1. Mn3Ni (Fm-3m): DFT (r2SCAN) volumetric mass density 6.99 g/cm³, decomposition energy (negative if stable) 28 meV per atom, E_coh per atom 3.70 eV atom⁻¹, total DOS at the Fermi energy 0.69 per eV per atom
2. NbNiB (Cmcm): DFT (r2SCAN) volumetric mass density 8.11 g/cm³, decomposition energy (negative if stable) 13 meV per atom, E_coh per atom 6.35 eV atom⁻¹, total DOS at the Fermi energy 0.41 per eV per atom
3. pseudobrookite-type trititanium pentoxide: DFT (r2SCAN) volumetric mass density 4.02 g/cm³, decomposition energy (negative if stable) 5 meV per atom, total DOS at the Fermi energy 0.33 per eV per atom [experiment: Ti3O5 (monoclinic, C2/m): density 4.24 g/cm³ (theoretical density)]
4. InGa2AsP2 (Imm2): r2SCAN+rVV10 volumetric mass density 4.80 g/cm³, decomposition energy (negative if stable) 47 meV per atom, E_coh per atom 3.56 eV atom⁻¹
5. WO3 (I-42d): r2SCAN+rVV10 volumetric mass density 5.75 g/cm³, decomposition energy (negative if stable) 47 meV per atom, E_coh per atom 6.52 eV atom⁻¹ [experiment: WO3 (P21/c): density 7.1369 g/cm³ (specific gravity), cohesive energy 2439.8 kJ/mol (standard enthalpy of atomisation at 298 K)]
6. orthorhombic U2BC2 (Cmcm): DFT (r2SCAN) volumetric mass density 12.34 g/cm³, decomposition energy (negative if stable) 22 meV per atom, E_coh per atom 6.87 eV atom⁻¹, total DOS at the Fermi energy 0.61 per eV per atom
7. monoclinic SrNiMnO4 (P21/m): DFT (r2SCAN) volumetric mass density 5.14 g/cm³, decomposition energy (negative if stable) 53 meV per atom, E_coh per atom 5.17 eV atom⁻¹
8. monoclinic Tl2Ba3I8 (C2): r2SCAN+rVV10 volumetric mass density 5.45 g/cm³, E_coh per atom 3.41 eV atom⁻¹
9. Sc2IrGa8 (P4/mmm), no spin: DFT (r2SCAN) volumetric mass density 7.47 g/cm³, E_coh per atom 3.98 eV atom⁻¹, total DOS at the Fermi energy 0.32 per eV per atom
10. rhombohedral Rb4Sn3Br12 (R-3): r2SCAN+rVV10 volumetric mass density 4.03 g/cm³, decomposition energy (negative if stable) 45 meV per atom, E_coh per atom 2.98 eV atom⁻¹
11. ScH (P-3m1): DFT (r2SCAN) volumetric mass density 2.89 g/cm³, decomposition energy (negative if stable) 26 meV per atom, E_coh per atom 3.72 eV atom⁻¹, total DOS at the Fermi energy 0.31 per eV per atom
12. KNa3S4 (P-6m2): DFT (r2SCAN) volumetric mass density 2.04 g/cm³, decomposition energy (negative if stable) 66 meV per atom, E_coh per atom 2.96 eV atom⁻¹
13. triclinic InWO4 (P-1): DFT (r2SCAN) volumetric mass density 8.41 g/cm³, decomposition energy (negative if stable) 45 meV per atom, E_coh per atom 5.66 eV atom⁻¹
14. cubic LiBeP (F-43m): r2SCAN+rVV10 volumetric mass density 2.02 g/cm³, decomposition energy (negative if stable) 80 meV per atom, E_coh per atom 3.61 eV atom⁻¹ [experiment: LiBeP (anti-PbFCl type, P4/nmm): density 1.98 g/cm³]
15. monoclinic LiBeN (P21/c): DFT (PBE) volumetric mass density 1.94 g/cm³, decomposition energy (negative if stable) -114 meV per atom, E_coh per atom 4.41 eV atom⁻¹
16. CePtSn (Pnma): DFT (r2SCAN) volumetric mass density 10.75 g/cm³, decomposition energy (negative if stable) -88 meV per atom, E_coh per atom 5.42 eV atom⁻¹, total DOS at the Fermi energy 0.78 per eV per atom
17. monoclinic Na2TeI2Cl4 (C2/m): r2SCAN+rVV10 volumetric mass density 3.59 g/cm³, decomposition energy (negative if stable) 101 meV per atom, E_coh per atom 2.55 eV atom⁻¹
18. cubic double perovskite Ba2BiTaO6: DFT (r2SCAN) volumetric mass density 7.93 g/cm³, decomposition energy (negative if stable) 25 meV per atom, E_coh per atom 5.89 eV atom⁻¹
19. TlAgTe2 (R-3m): DFT (PBE) volumetric mass density 8.10 g/cm³, decomposition energy (negative if stable) 83 meV per atom, E_coh per atom 2.42 eV atom⁻¹, total DOS at the Fermi energy 0.78 per eV per atom
20. monoclinic SbAsS3 (P21/c): r2SCAN+rVV10 volumetric mass density 3.88 g/cm³, decomposition energy (negative if stable) 24 meV per atom, E_coh per atom 3.24 eV atom⁻¹ [experiment: density 3.98 g/cm³ (getchellite, synthetic, X-ray density)]
21. cubic Os2TaGa (Fm-3m): DFT (r2SCAN) volumetric mass density 17.59 g/cm³, E_coh per atom 7.15 eV atom⁻¹, total DOS at the Fermi energy 0.035 per eV per atom
22. monoclinic NaGeOsO5 (C2/c): r2SCAN+rVV10 volumetric mass density 6.35 g/cm³, decomposition energy (negative if stable) 13 meV per atom, E_coh per atom 5.12 eV atom⁻¹
23. orthorhombic LuNiB2 (Pnma): DFT (PBE) volumetric mass density 9.44 g/cm³, decomposition energy (negative if stable) 87 meV per atom, E_coh per atom 5.88 eV atom⁻¹, total DOS at the Fermi energy 0.49 per eV per atom
24. tetragonal FePt2Cu (P4/mmm): DFT (r2SCAN) volumetric mass density 15.46 g/cm³, decomposition energy (negative if stable) 21 meV per atom, E_coh per atom 5.29 eV atom⁻¹, total DOS at the Fermi energy 0.29 per eV per atom [experiment: density 14.9 g/cm³ (tulameenite)]
25. LiCaMgGa (F-43m): DFT (PBEsol) volumetric mass density 2.89 g/cm³, total DOS at the Fermi energy 0.20 per eV per atom
26. hexagonal Ce2NiAs2 (P63/mmc): DFT (r2SCAN) volumetric mass density 7.10 g/cm³, decomposition energy (negative if stable) 33 meV per atom, E_coh per atom 5.04 eV atom⁻¹, total DOS at the Fermi energy 0.67 per eV per atom
27. low-temperature covellite (copper monosulfide): r2SCAN+rVV10 volumetric mass density 4.81 g/cm³, decomposition energy (negative if stable) 7 meV per atom, E_coh per atom 3.89 eV atom⁻¹, total DOS at the Fermi energy 0.28 per eV per atom [experiment: CuS (P63/mmc): cohesive energy 668 kJ/mol, or 3.46 eV per atom (heats of formation); CuS (hexagonal, P63/mmc): density 4.6 g/cm³ (298 K)]
28. Pt2Si (P-62m): DFT (r2SCAN) volumetric mass density 15.89 g/cm³, decomposition energy (negative if stable) 122 meV per atom, E_coh per atom 5.99 eV atom⁻¹, total DOS at the Fermi energy 0.18 per eV per atom [experiment: density 16.271 g/cm³ (β, Fe2P type, X-ray density)]
29. rhombohedral PbMg2I6 (R-3): vdW-DF-cx volumetric mass density 5.10 g/cm³, decomposition energy (negative if stable) 10 meV per atom
30. tetragonal SrCa3Pb2 (I-42d): DFT (r2SCAN) volumetric mass density 4.51 g/cm³, decomposition energy (negative if stable) 51 meV per atom, E_coh per atom 2.97 eV atom⁻¹
31. rhombohedral Mg3SeO6 (R3): DFT (r2SCAN) volumetric mass density 4.18 g/cm³, decomposition energy (negative if stable) 51 meV per atom, E_coh per atom 4.55 eV atom⁻¹
32. triclinic P14Se6 (P1): r2SCAN+D4 volumetric mass density 2.98 g/cm³, decomposition energy (negative if stable) 33 meV per atom